Calculated properties

DFT-r2SCAN gives Ba3Au4Zn7 (C2/m, monoclinic) an elastic stiffness constant C11 of 61.3 GPa, an elastic stiffness constant C12 of 33.4 GPa, an elastic stiffness constant C13 of 32.7 GPa, an elastic stiffness constant C22 of 90.1 GPa, an elastic stiffness constant C23 of 50.0 GPa and an elastic stiffness constant C33 of 68.6 GPa.
DFT-r2SCAN predicts that ZnCrO4 (zinc chromate(VI)) (P21/c, monoclinic) has an elastic stiffness constant C46 of 3.0 GPa.